DFT results

ZrN on 1.8 nm HfO2 and 0.7 nm SiO2, cap plane with 1 Zr, oxygen plane with 3 vacant, contact plane with 4 vacant by drift-diffusion with the PBEsol barrier (HSE06 oxide band edges) -> threshold voltage (Vt) -0.0785 V, Q_ch/q 12.5 10¹²/cm²